First-principles data

DFT (r2SCAN) gives rhombohedral Al₈Cu₁₁Ni in R-3m, rhombohedral a unit cell volume (hexagonal axes, Z = 3) of 749.4 Å³.